DFT results

According to PET-OMat-S (machine-learned potential), HfN4TaTi2 in P2/m, #10 has a volume of the conventional unit cell of 83.63 Å³ and a number of atoms in the cell of 8.

According to PET-MAD-S 1.6 (machine-learned potential), CN2Ti2V in Imm2, #44 has a unit-cell volume (12 atoms) of 113.3 Å³ and a volume per atom of 9.441 Å³.

At the CHGNet 0.3.0 (machine-learned potential) level, HP-clinoenstatite magnesium metasilicate shows a volume of the unit cell (Z = 8) of 417.9 Å³.

At the PET-OMat-S (machine-learned potential) level, BGaIn2N4 in Amm2, #38 shows a unit cell volume of 193.6 Å³ and a number of atoms in the cell of 16.

At the GGA-PBE level, MoW in Cmmm, #65 shows a cell volume of 191.8 Å³ and a number of formula units Z of 6.

At the HSE06+D3 level, PbBr2 (lead bromide) in Pca2_1, #29 shows a conventional cell volume of 383.8 Å³, a number of formula units Z of 4 and a volume per atom of 31.98 Å³.

According to vdW-DF-cx, S2SbTe in P1, #1 has a volume of the unit cell of 220.3 Å³, a number of atoms in the cell of 8 and a volume per atom of 27.54 Å³.

According to r²SCAN, As2Co2Ti in P-3m1, #164 has a volume of the unit cell (Z = 1) of 72.55 Å³.

At the GGA-PBEsol level, Na2O2Zn in I4/mmm, #139 shows a unit cell volume of 143.1 Å³ and a number of formula units Z of 2.

At the r²SCAN level, TiO2 (titanium dioxide) in C2/m, #12 shows a unit cell volume of 775.8 Å³, a number of atoms in the cell of 60 and a volume per atom of 12.93 Å³.

According to r2SCAN+rVV10, N3Ru2Y6 in P4/mmm, #123 has a conventional cell volume of 195.2 Å³ and a number of atoms in the cell of 11.

According to CAM-B3LYP, AsCs2LiNa3P in Pm, #6 has a cell volume V of 250.9 Å³ and a number of atoms in the cell of 8.

At the r²SCAN level, Rb2Li14Pb3O14 in Immm shows a unit-cell volume (66 atoms) of 742.5 Å³.

At the GGA-PBEsol level, Ba3Sn16Sr5 in Pm, #6 shows a cell volume V (24 atoms) of 757.5 Å³.

At the r²SCAN level, GeNiRhZn in I-4m2, #119 shows a unit cell volume of 102.2 Å³ and a number of formula units Z of 2.

At the r²SCAN level, B1 barium selenide shows a unit-cell volume of 293.4 Å³ and a number of formula units Z of 4.

According to optB88-vdW, Ti2NbSi2 in P4/mbm has a unit cell volume of 155.1 Å³, a number of atoms in the cell of 10 and a volume per atom of 15.51 Å³.

At the GGA-PBE level, ScSiSm in P4/nmm, #129 shows a unit cell volume (6 atoms) of 142.4 Å³ and a volume per atom of 23.73 Å³.

At the GGA-PBEsol level, half-Heusler GePtTi shows a unit cell volume (Z = 4) of 207.5 Å³.

At the optB88-vdW level, Y2CoPdC in P4/mmm shows a unit-cell volume (Z = 1) of 88.35 Å³ and a volume per atom of 17.67 Å³.

At the rVV10 level, C6FeP6Pb2 in P-3, #147 shows a volume of the conventional unit cell (15 atoms) of 346.5 Å³.

At the r2SCAN+U level, Cl9Cs5Ni2 in C2/m, #12 shows a volume of the unit cell of 1058 Å³ and a number of atoms in the cell of 32.

At the HSE level, Sr3GeO4(O2) in P-42m shows a unit cell volume (Z = 1) of 161.5 Å³ and a volume per atom of 16.15 Å³.

According to r²SCAN, Ag2WO4 (silver tungstate) in Pnnm, #58 has a unit cell volume (Z = 8) of 758.2 Å³.

At the GGA-PBEsol level, Al2AsGaP2 in I-4m2, #119 shows a unit cell volume of 253.7 Å³ and a number of atoms in the cell of 12.

At the r2SCAN+U level, Ni2Te3O8 in P1 shows a unit cell volume (13 atoms) of 190.3 Å³.

According to r2SCAN+rVV10, C7H11LaN10O6 in I2_12_12_1, #24 has a conventional cell volume of 1455 Å³ and a number of formula units Z of 4.

According to r²SCAN, B3CaO7Y in Cmm2, #35 has a volume of the conventional unit cell (Z = 4) of 445.9 Å³.

At the GGA-PBEsol level, Al2B4N3P3 in C222 shows a unit-cell volume of 243.0 Å³ and a number of atoms in the cell of 24.

At the OFR2 level, stannite copper zinc germanium selenide in I-42m, #121 shows a unit cell volume (Z = 2) of 342.9 Å³.

At the r²SCAN level, rutile-type zirconia shows a unit cell volume (6 atoms) of 77.28 Å³.

At the r²SCAN level, AlNaSe2 in I-42d, #122 shows a conventional cell volume (Z = 4) of 417.0 Å³ and a volume per atom of 26.06 Å³.